DFT results

CuInSe2 (P3m1, no. 156); r2SCAN+rVV10; worst-axis ρ0λ 335 ×10⁻¹⁶ Ω m²